DFT (LDA) gives Y<sub>3</sub>Pd<sub>4</sub> in R-3, No. 148 a conventional cell volume (hexagonal axes, 42 atoms) of 810.8 Å³.